At the r²SCAN+rVV10 level, CrISe in P6<sub>3</sub>mc (remark: the magnetic order is undecided) shows a magnetic moment per formula unit of 3.0 μB.